## C<sub>11</sub>H<sub>20</sub>N<sub>2</sub>O<sub>3</sub> (P1)
SevenNet-0+D3(BJ) (machine-learned potential) results
unit cell volume: 291.9 Å³
number of formula units Z: 1

## Ba2Sr2ZnCd (Amm2)
vdW-DF3-opt1 results
unit cell volume: 468.4 Å³
number of formula units Z: 2

## ordered GeS<sub>0.2</sub>Te<sub>0.8</sub> (I4/mmm)
PET-OMat-S (machine-learned potential) results
unit cell volume (20 atoms): 519.3 Å³

## Sc<sub>3</sub>GaN<sub>4</sub> (Cmmm)
HSE06 results
unit cell volume: 174.7 Å³
number of formula units Z: 2

## Pb<sub>2</sub>MgSSe<sub>2</sub> (Imm2)
mBEEF results
unit cell volume (Z = 2): 306.7 Å³
volume per atom: 25.56 Å³

## V<sub>3</sub>CdN (Pm-3m)
PBE results
unit cell volume: 64.99 Å³
number of atoms in the cell: 5
volume per atom: 13.00 Å³

## FrKNaAuTe<sub>2</sub> (P3m1)
r2SCAN results
unit cell volume: 218.9 Å³
number of formula units Z: 1
volume per atom: 36.49 Å³

## scheelite-type BaMoO<sub>4</sub> (I4<sub>1</sub>/a)
r2SCAN results
unit cell volume (Z = 4): 401.9 Å³

## Mg<sub>4</sub>Al<sub>3</sub>GaS<sub>10</sub> (Cm)
rev-vdW-DF2 results
unit cell volume: 719.0 Å³
number of atoms in the cell: 36

## LaFeO<sub>3</sub> (Imma)
PBEsol results
unit cell volume (20 atoms): 224.0 Å³

## Co<sub>3</sub>Cu<sub>2</sub> (C2/m)
AM05 results
unit cell volume (Z = 2): 106.6 Å³

## MgY<sub>2</sub>O<sub>4</sub> (Cmce)
HSE06 results
unit cell volume: 340.8 Å³
number of formula units Z: 4
volume per atom: 12.17 Å³

## CsTlTe<sub>2</sub> (I4/mcm)
r2SCAN+rVV10 results
unit cell volume: 630.7 Å³
number of formula units Z: 4

## C<sub>12</sub>H<sub>12</sub>CuN<sub>2</sub>O<sub>6</sub> (Cc)
r2SCAN+rVV10 results
unit cell volume (Z = 4): 1284 Å³

## TaNbGa (Fmm2)
PBEsol results
unit cell volume: 200.6 Å³
number of atoms in the cell: 12
volume per atom: 16.72 Å³

## AgLi2LaP2 (P-3m1)
HSE06 results
unit cell volume (Z = 1): 108.6 Å³